crystal, space group, case, theory, remark, result
VW5Cr4, P4/mmm, -, DFT-r2SCAN, -, stiffness matrix element C11 516 GPa; stiffness matrix element C12 180 GPa; stiffness matrix element C13 181 GPa; stiffness matrix element C33 509 GPa; stiffness matrix element C44 111 GPa; stiffness matrix element C66 113 GPa
KRbNaHoF6, P42/mmc, -, DFT-PBEsol, -, calculated bandgap 0.79 eV
Ca5Al2Sb6, Pbam, -, r2SCAN+rVV10, -, stiffness matrix element C11 84.3 GPa; stiffness matrix element C12 21.0 GPa; stiffness matrix element C13 22.1 GPa; stiffness matrix element C22 77.9 GPa; stiffness matrix element C23 30.3 GPa; stiffness matrix element C33 94.1 GPa
Sm2OS2, P21/c, -, DFT-r2SCAN, 4f levels left out, crystal density 6.13 g/cm3
Rb6AlSb3, P21/m, electron transport, HSE06 with spin–orbit coupling, -, Seebeck coefficient S at T = 600 K and doping concentration 1e+18 cm⁻³ -402 μV/K; Seebeck coefficient S at T = 600 K and doping concentration 1e+19 cm⁻³ -214 μV/K; Seebeck coefficient S at T = 600 K and doping concentration 1e+20 cm⁻³ -91 μV/K
Zr3Si5C8, P3m1, "As on the C site (As_C) (site 5 of 8), sublattice concentration 1/24", DFT-HSE06, -, calculated width of the largest electronic gap close to EF 1.068 eV; calculated HOMO-LUMO gap 0.000 eV; M_tot per cell 1 Bohr magnetons; largest atomic spin magnetic moment 0.218 Bohr magnetons
Ra2NiF6, I4/mmm, -, r2SCAN+U shifted to the HSE06 gap, -, long-wavelength refractive index 1.61; high-frequency relative permittivity 2.58; refractive index n (λ = 589 nm) 1.62; static electronic birefringence 0.004; birefringence at 589 nm 0.005; V-number 81
TeSO6, C2/m, -, r2SCAN+D4, -, E_exf per unit area 13.9 meV/Å^2; exfoliation energy without dispersion correction 2.4 meV/Å^2
Ti6IrPd5, Immm, -, DFT-r2SCAN, -, N(EF) with SOC 0.75 per eV per atom
LiSi2As3, Cc, -, DFT-r2SCAN, -, energy above the hull (EAH) 32 meV/atom; cohesive energy per atom 3.52 eV per atom; crystal density 3.73 g/cm3
CuBSeS, Cc, electron transport, PBEsol on HSE06 bands with spin–orbit coupling, -, total DOS mass md* at T = 300 K 0.42 m_e; band-edge effective density of states at T = 300 K 0.68 ×10¹⁹ per cm³; model-predicted Seebeck coefficient α at a doping level of 1e18 cm⁻³ and T = 300 K -340 μV/K; calculated maximum power factor S²σ at T = 300 K 24 μW/(cm K²); high-frequency relative permittivity 7.90; static dielectric constant 9.0
ZrTaC2, R-3m, -, "Eliashberg theory (on r2SCAN's linear response, with PBEsol's spin-orbit correction)", -, "Sommerfeld constant from r2SCAN with any spin-orbit coupling correction included 4.09 mJ/(mol K²); superconducting transition temperature from anisotropic Eliashberg theory in r2SCAN, including any correction for spin-orbit coupling 4.6 K; electron-phonon coupling parameter λel-ph 0.59; isotropic Migdal–Eliashberg critical temperature 4.4 K; relative width of the superconducting gap distribution on the Fermi surface in r2SCAN, with any spin-orbit coupling correction 30 %; clean-limit London penetration depth (r2SCAN, with any spin-orbit correction) 40 nm"
hexagonal La (0001)/BaPdS2 (110) junction, -, -, r2SCAN+rVV10, -, shortest interatomic distance across the interface 2.68 Å; interfacial dipole energy 0.77 eV
Sc2PtZn, Fm-3m, -, DFT-r2SCAN, -, wavelength of the reflectance dip 520 nm; reflectance at the dip minimum 24 %
VSnSb, Fddd, -, DFT-r2SCAN, -, average volume per atom 20.3 Å^3/atom
Tl2ScNpS4, P2/m, -, r2SCAN+rVV10, -, electron effective mass along a direction 11° from [101] 0.74 m_e; electron effective mass me* along the b direction 0.94 m_e; electron effective mass along a direction 18° from [10−1] 1.8 m_e
MgZn4SSe4, R3m, -, DFT-HSE06, -, calculated bandgap 2.52 eV
K3Hg4, Immm, -, DFT-r2SCAN, -, wavelength of the reflectance dip 510 nm; reflectance at the dip minimum 18 %
Ag3PdF7, Cm, -, DFT-r2SCAN, -, average electron effective mass 2.80 m_e
Ti8ZnSb2, C2/m, -, DFT-r2SCAN, -, largest spin magnetic moment in an atom-centered sphere 0.94 Bohr magnetons
CaLa6Y, P4/mmm, -, DFT-r2SCAN, -, d(log moment)/d(log volume) 1.30; bulk modulus under hydrostatic loading 23.9 GPa
Pd4Ag2ZnHg, P4/mmm, "(1,1) superlattice", DFT-PBEsol, -, average volume per atom 15.5 Å^3/atom
amorphous Mo0.74Si0.26, -, -, DFT-r2SCAN, a learned potential made the glass; this method failed its lab check, total thermal conductivity at 100 K 2.12 W m-1 K-1; total thermal conductivity at 150 K 3.02 W m-1 K-1; total thermal conductivity at 200 K 3.87 W m-1 K-1; total thermal conductivity at 250 K 4.71 W m-1 K-1; total thermal conductivity at 400 K 7.25 W m-1 K-1; total thermal conductivity at 500 K 8.98 W m-1 K-1
Cu2ZnSiSe3S, Cm, -, DFT-r2SCAN, -, "RMS atomic displacement (S, a axis, 298 K) 0.093 Å; S rms displacement from equilibrium along b, ⟨u_b²⟩^(1/2), at 298 K 0.098 Å; root-mean-square displacement of sulfur along the c axis at 298 K 0.089 Å"
ordered TlI0.4Br0.6, C2/m, -, r2SCAN with spin–orbit coupling, -, spin-orbit-induced spin splitting in the valence band 0.00 meV; linear-in-k valence-band spin-splitting parameter 0.00 eV Å; conduction-band spin splitting 0.00 meV; spin-splitting coefficient αCB 0.00 eV Å
MgTiZn2, P4/mmm, -, DFT-r2SCAN, -, net magnetic moment μ 0.25 μB/atom
ScHfN2, P63/mmc, -, DFT-r2SCAN, -, net magnetic moment μ 0.00 μB/atom
Fe9Ge, C2/m, P = 10 GPa, DFT-r2SCAN, -, mean density of states in a window of roughly ±0.2 eV centred on EF 0.383 states/eV per atom; spin polarisation near the Fermi level -1.60 %; largest atomic spin magnetic moment 2.659 Bohr magnetons
Ba4NiZn3, Pmm2, -, DFT-r2SCAN, -, CIELAB lightness L* 81; CIE 1976 a* coordinate -1; b* value 5; chroma (C*ab) 5
LaAg2, Imma, -, DFT-r2SCAN, -, mean onsite force constant of the lanthanum atoms 55 N/m; mean onsite force constant of the silver atoms 66 N/m
SrCo2P4, I4/mmm, -, DFT-r2SCAN, -, average volume per atom 16.5 Å^3/atom
MgZrMn4, F-43m, -, MACE-MPA-0 (machine-learned potential), -, longitudinal wave velocity of the polycrystalline aggregate 5.748 km s⁻¹; transverse wave speed cT in a polycrystalline solid 2.945 km s⁻¹; Debye temperature from elastic constants 406.0 K